## Ca6TiO8 (space group Fm-3m, cubic)
r2SCAN+rVV10 results
theoretical band gap: 3.97 eV

## HgZn2Te3 (space group Cc, monoclinic)
HSE06 results
theoretical band gap: 1.42 eV

## LuSiO (space group R-3m), +1.12% shear strain between [11-20] and [1-100]
PBEsol results
theoretical band gap: 0.61 eV

## Ti6IrCu (space group P4/mmm, tetragonal)
r2SCAN results
theoretical band gap: 0.00 eV